Y$_{3}$Pd$_{4}$ (space group No. 148) was studied in r²SCAN, where its energy above the ground-state hull equals 0.0 meV per atom, its cohesion energy equals 5.04 eV/atom, its N(E$_{F}$) equals 0.39 per eV per atom, its bare Sommerfeld coefficient equals 6.37 mJ/(mol K²) and its mass per unit volume equals 7.98 g cm⁻³.